Simulation summary

formula & symmetry & method & result \\
\hline
Na5Ni3F18 & C2 & r2SCAN+U & volume of the unit cell 679.1 Å³; number of formula units Z 2 \\
TiTaCu2 & P-6m2 & SevenNet-0 (machine-learned potential) & unit cell volume (4 atoms) 61.12 Å³; volume per atom 15.28 Å³ \\